Q: What does MS-B86bl give for Cd3HgSTe3 in #156?
A: The volume of the conventional unit cell (8 atoms) is 264.4 Å³ and the volume per atom is 33.05 Å³.